DFT results

crystal; space group; case; theory; bulk modulus B_0 [GPa]; expt.
Rb₂K₁₂Se₇; R-3, No. 148; -; r2SCAN; 17; -
Sr₄AuZn; P4/mmm, No. 123; -; r2SCAN; 22; -
LaCuO₂; P6₃/mmc, No. 194; -; r2SCAN; 108; LaCuO2 (delafossite, rhombohedral, R-3m): bulk modulus 154 GPa (powder, high-pressure XRD)
Sr2SnGe; P21/m; -; r2SCAN; 39; -
PuHI₂; R3m, No. 160; -; r2SCAN+rVV10; 25; -
MnGa2Sn; P21/c; -; r2SCAN; 63; -
Pd8InBi2; Immm; -; r2SCAN; 137; -
ScTiRu₂; Fm-3m, No. 225; -; r2SCAN; 191; -
Sc₃Pt₂In₃; P-62m, No. 189; -; r2SCAN+rVV10; 106; -
Ti₃MoIr₂; P-3m1, No. 164; -; MACE-MPA-0 (machine-learned potential); 222; -
rocksalt TiC; -; -; rev-vdW-DF2; 259; bulk modulus 242.2 GPa (NaCl structure, from elastic constants)
Sc₃PdCu₈; P3m1, No. 156; -; r2SCAN; 128; -
K2MnF5·H2O; P21/m; -; r2SCAN+U; 21; -
ScCuIn; P-62m, No. 189; -; r2SCAN; 94; -
Ba₃Pd₂Ag; R-3c, No. 167; -; r2SCAN; 35; -
LiRu₃C; Pm-3m, No. 221; -; r2SCAN; 221; -
MnFeGa; P4/mmm, No. 123; -; r2SCAN; 109; -
Zr₂MnB₂; P4/mbm, No. 127; -; r2SCAN; 91; -
Ag2BiO3; Pnn2; -; r2SCAN; 108; -
Sm₂HfN₃; P-3m1, No. 164; -; r2SCAN; 195; -
Zr₃AlO; Cmcm, No. 63; -; r2SCAN; 147; -
Mn3Fe2Sb(PO4)6; P1; -; r2SCAN+U; 125; -
Ni₂CuSn; P4/mmm, No. 123; -; HSE06; 158; -
CdGa₂GeAs₄; I-42m, No. 121; with the lattice vectors of CdGa₂SnAs₄; PET-OMat-S+D3(BJ) (machine-learned potential); 46; -